Formula, Symmetry, Functional, Result
Y9Bi5O5, P4/n, r2SCAN+rVV10, unit cell volume (Z = 2) 877.0 Å³
triclinic Ag1 Bi4 Cu3 O32 W8, P-1, HSE06 hybrid DFT, unit-cell volume (48 atoms) 651.4 Å³
rhombohedral C1 Cl2 Nb2, R-3m, r2SCAN+rVV10, unit cell volume (hexagonal axes) 239.1 Å³; number of formula units Z 3; volume per atom 15.94 Å³
tetragonal In4 S3 Sn1, I4/mmm, r2SCAN meta-GGA, unit-cell volume (Z = 2) 376.9 Å³
monoclinic Co1 Cu1 S2, P2_1/m, B1WC, cell volume (Z = 2) 124.4 Å³; volume per atom 15.55 Å³
tetragonal Al1 B1 Cu2 Se4, I-4, HSEsol, unit cell volume (16 atoms) 301.3 Å³; volume per atom 18.83 Å³
CaLa2CoO6, R-3, r2SCAN+U, conventional cell volume (hexagonal axes) 384.0 Å³; number of formula units Z 3; volume per atom 12.80 Å³
Sr2Ca8Zn, C2/m, r2SCAN meta-GGA, volume of the conventional unit cell 929.3 Å³; number of formula units Z 2; volume per atom 42.24 Å³
hexagonal As1 Bi1 Ca2 Cu2, P-6m2, PET-OMAD-S (machine-learned potential), cell volume 130.9 Å³; number of formula units Z 1; volume per atom 21.82 Å³
tetragonal C1 Hf1 O1 Zr1, P4/mmm, PET-OMAD-S (machine-learned potential), unit cell volume (Z = 1) 48.06 Å³
trigonal Ga3 Sb2, P-3m1, r2SCAN meta-GGA, cell volume (5 atoms) 126.7 Å³; volume per atom 25.35 Å³
Mo3Ti, Pm-3n, EAM (force field), unit-cell volume 130.8 Å³; number of atoms in the cell 8
cubic Fe1 Ni1, Pm-3m, revPBE, cell volume V (Z = 1) 23.72 Å³
tetragonal As2 O1 Sc4, I4/mmm, r2SCAN+rVV10, cell volume (14 atoms) 245.4 Å³
LaScGa2, P4/mmm, HISS, unit cell volume 90.04 Å³; number of atoms in the cell 4
orthorhombic Pd2 Si1 Tm1, Pnma, r2SCAN meta-GGA, unit cell volume (Z = 4) 272.3 Å³; volume per atom 17.02 Å³
AlNOF4, P21, r2SCAN+rVV10, cell volume (14 atoms) 155.3 Å³
Ru3Pt, Imm2, DFT (PBEsol), cell volume V (Z = 2) 109.9 Å³; volume per atom 13.73 Å³
orthorhombic Br1 Ca1 Cs1 I3 Rb1, Imm2, DFT (PBEsol), volume of the conventional unit cell (14 atoms) 631.0 Å³; volume per atom 45.07 Å³
cubic Ag1 Al1 F6 In1 Tl1, F-43m, DFT-LDA, volume of the conventional unit cell (Z = 4) 570.7 Å³
Mn2InGa, P4/mmm, r2SCAN meta-GGA, unit cell volume (4 atoms) 65.55 Å³
InSn, Pmmn, PET-MAD-S 1.6 (machine-learned potential), volume of the unit cell 105.6 Å³; number of atoms in the cell 4; volume per atom 26.40 Å³
tetragonal Ag1 Cu2 Ti1, I-4m2, PET-OMat-S (machine-learned potential), volume of the unit cell (Z = 2) 115.9 Å³
rhombohedral H1 Li1, R3m, DFT-LDA, volume of the unit cell (hexagonal axes) 94.07 Å³; number of atoms in the cell 12
LuHfBi, I4/mmm, r2SCAN meta-GGA, unit cell volume (Z = 4) 301.4 Å³
monoclinic Lu1 S4 Ta1, P2/m, rVV10, conventional cell volume (Z = 1) 135.6 Å³
SrAl2S4, I422, r2SCAN meta-GGA, cell volume V 330.7 Å³; number of formula units Z 2
hexagonal Mo1 Ru1, P-6m2, DFT (PBE), unit-cell volume (Z = 1) 29.44 Å³; volume per atom 14.72 Å³
tetragonal As1 Ga1 O4, I4_1/amd, vdW-DF-cx, conventional cell volume 260.2 Å³; number of atoms in the cell 24
orthorhombic Ag1 Cs1 S1, Cmcm, r2SCAN+rVV10, conventional cell volume 384.6 Å³; number of atoms in the cell 12
monoclinic Ge2 S1 Se2 Sn2 Te1, Pm, r2SCAN+rVV10, unit cell volume 208.9 Å³; number of formula units Z 1
PtNi2Al3, P4/mmm, HSE06 hybrid DFT, unit cell volume (Z = 1) 75.81 Å³